Simulation summary

At the DFT-HSE06 level, BaSrAu2 [P4/mmm] shows a mean density of states in a window of roughly ±0.2 eV centred on EF of 0.560 states/eV per atom, a GH of 15.41 GPa, an E_VRH of 40.24 GPa, an elastic stiffness constant C11 of 53.22 GPa, an elastic stiffness constant C12 of 25.20 GPa and an elastic stiffness constant C13 of 23.63 GPa. At the mBEEF level, FeO6RuSc2 [P4/mmm] shows a mean density of states in a window of roughly ±0.2 eV centred on EF of 0.338 states/eV per atom, a spin polarisation near the Fermi level of -47.86 % and a highest spin moment of any atom of 3.916 μ_B. At the DFT-HSE06 level, cubic Laves phase Co2Zr shows a mean density of states in a window of roughly ±0.2 eV centred on EF of 0.877 states/eV per atom. At the HISS level, Mo4NiTi5 [P4/mmm] shows a mean density of states in a window of roughly ±0.2 eV centred on EF of 0.990 states/eV per atom. According to DFT-HSE06, a RhScSi3(1 0 0) slab [Cmmm] (7.8 Å slab) has a mean density of states in a window of roughly ±0.2 eV centred on EF of 0.338 states/eV per atom. According to DFT-PBEsol, an InPt2Sc2(1 0 0) slab [P4/mbm] (11.3 Å slab) (remark: doubtful) has a mean density of states in a window of roughly ±0.2 eV centred on EF of 0.537 states/eV per atom. At the DFT-PBEsol level, Ni [R-3m] shows a mean density of states in a window of roughly ±0.2 eV centred on EF of 1.772 states/eV per atom, a Fermi velocity averaged over the Fermi surface of 2.183 10⁵ m/s, a spin polarisation near the Fermi level of -80.70 %, a GH of 97.94 GPa, an E_VRH of 257.2 GPa and an elastic stiffness constant C11 of 383.2 GPa. In experiments on Ni (Fm-3m), the shear modulus is 76 GPa (typical value). In experiments on Ni (fcc, Fm-3m), the Young's modulus is 214 GPa. According to DFT-HSE06, P2PbPd7 [I4/mmm] (remark: doubtful) has a mean density of states in a window of roughly ±0.2 eV centred on EF of 0.290 states/eV per atom. According to DFT-r2SCAN, Mn2B [I4/mcm] (at 8 GPa) has a mean density of states in a window of roughly ±0.2 eV centred on EF of 0.755 states/eV per atom. At the AM05 level, Al2C2Cr3Hf [P3m1] shows a mean density of states in a window of roughly ±0.2 eV centred on EF of 0.650 states/eV per atom. According to DFT-PBEsol, Au4Sc [I4/m] (uniaxially strained by +0.8% along [110]) has a mean density of states in a window of roughly ±0.2 eV centred on EF of 0.274 states/eV per atom, an E_strained − E_unstrained of 0.390 meV atom⁻¹ and a stress along the uniaxial loading direction (positive for tension) of 0.938 GPa. At the DFT-PBEsol level, Pb2Zn3S3Te2 [R3m] shows a mean density of states in a window of roughly ±0.2 eV centred on EF of 0.158 states/eV per atom. According to DFT (LDA), C5MoSi4 [R3m] (+0.5% (0001) biaxial strain) has a mean density of states in a window of roughly ±0.2 eV centred on EF of 0.134 states/eV per atom. According to r2SCAN+D3(BJ)-ATM, an Au2InMg3(1 0 1) slab [P4/mmm] (12.5 Å slab) has a mean density of states in a window of roughly ±0.2 eV centred on EF of 0.321 states/eV per atom. At the DFT-PBEsol level, Sc4As3S [Cmmm] (on the lattice of Sc4P3S) shows a mean density of states in a window of roughly ±0.2 eV centred on EF of 0.219 states/eV per atom. At the DFT-r2SCAN level, the (100) surface of FePt4Ni4 [I4/mmm] (7.8 Å film) shows a mean density of states in a window of roughly ±0.2 eV centred on EF of 0.744 states/eV per atom, a spin polarisation near the Fermi level of -53.88 % and a highest spin moment of any atom of 3.312 μ_B. According to DFT-PBEsol, V6CrRu [Cmmm] (at 10 GPa) has a mean density of states in a window of roughly ±0.2 eV centred on EF of 0.982 states/eV per atom. According to DFT-PBEsol, Au5Ni4Pd [Cmmm] has a mean density of states in a window of roughly ±0.2 eV centred on EF of 1.110 states/eV per atom, a spin polarisation near the Fermi level of -64.07 %, a GH of 48.14 GPa, an E_VRH of 133.2 GPa, a highest spin moment of any atom of 0.483 μ_B and a VRH Poisson's ratio of 0.384. According to DFT-PBEsol, an In2PdZr(1 1 0) slab [P4/mmm] (4.5 Å slab) has a mean density of states in a window of roughly ±0.2 eV centred on EF of 1.035 states/eV per atom. According to HISS, Hf2NbN [Cmmm] has a mean density of states in a window of roughly ±0.2 eV centred on EF of 0.342 states/eV per atom and a Fermi velocity averaged over the Fermi surface of 5.179 10⁵ m/s. According to vdW-DF, HfSe6VZr [R3] has a mean density of states in a window of roughly ±0.2 eV centred on EF of 0.536 states/eV per atom, a spin polarisation near the Fermi level of 78.72 % and a highest spin moment of any atom of 1.345 μ_B. According to LAK, Ir7Sn [Fm-3m] (remark: doubtful: the average over energy may be far from the value at the Fermi level itself, and can even change the other way) has a mean density of states in a window of roughly ±0.2 eV centred on EF of 0.694 states/eV per atom. At the DFT-r2SCAN level, Al3CuPt [Imm2] shows a mean density of states in a window of roughly ±0.2 eV centred on EF of 0.234 states/eV per atom. At the N12 level, AuNi2Sn [P4/mmm] shows a mean density of states in a window of roughly ±0.2 eV centred on EF of 0.538 states/eV per atom, a Fermi velocity averaged over the Fermi surface of 4.105 10⁵ m/s, a free-carrier plasma energy averaged over all directions of 4.584 eV, an unscreened plasma energy in the basal plane of 4.888 eV, a bare c-axis plasma frequency ωp,c of 3.904 eV and a ρ0λ averaged over transport directions of 11.94 10⁻¹⁶ Ω m². According to BEEF-vdW, AlBHfTi2 [P4/mmm] has a mean density of states in a window of roughly ±0.2 eV centred on EF of 0.602 states/eV per atom, a GH of 96.63 GPa, an E_VRH of 232.3 GPa, an elastic stiffness constant C11 of 297.8 GPa, an elastic stiffness constant C12 of 48.91 GPa and an elastic stiffness constant C13 of 37.14 GPa. According to DFT-r2SCAN, Fe2MnNZn [P4/mmm] ((110)-plane biaxial strain: +2%, cell clamped out of plane) has a mean density of states in a window of roughly ±0.2 eV centred on EF of 0.450 states/eV per atom, a spin polarisation near the Fermi level of -66.99 %, a highest spin moment of any atom of 3.312 μ_B, an E_strained − E_unstrained of 10.54 meV atom⁻¹ and a direction-averaged in-plane stress σip (positive for tension) of 6.966 GPa. According to HISS, AlCoTi [I4mm] (uniaxially strained by -1.5% along [001]) has a mean density of states in a window of roughly ±0.2 eV centred on EF of 0.533 states/eV per atom and a Fermi velocity averaged over the Fermi surface of 3.250 10⁵ m/s. According to DFT-PBEsol, Ta [Im-3m] has a mean density of states in a window of roughly ±0.2 eV centred on EF of 1.334 states/eV per atom and a Fermi velocity averaged over the Fermi surface of 6.037 10⁵ m/s. According to r2SCAN+SOC, PdPtF6 [R-3] (+1% uniaxial strain along [0001], other dimensions held) has a mean density of states in a window of roughly ±0.2 eV centred on EF of 1.081 states/eV per atom. At the DFT-HSE06 level, AgAl4Co2Ir [R-3m] shows a mean density of states in a window of roughly ±0.2 eV centred on EF of 0.497 states/eV per atom. At the DFT (LDA) level, HgKPRb [P63mc] shows a mean density of states in a window of roughly ±0.2 eV centred on EF of 0.736 states/eV per atom. According to DFT-PBEsol, AuCu3Sn4 [C2/m] (-0.8% (100) biaxial strain) has a mean density of states in a window of roughly ±0.2 eV centred on EF of 0.315 states/eV per atom, an E_strained − E_unstrained of 1.460 meV atom⁻¹ and a direction-averaged in-plane stress σip (positive for tension) of -1.379 GPa.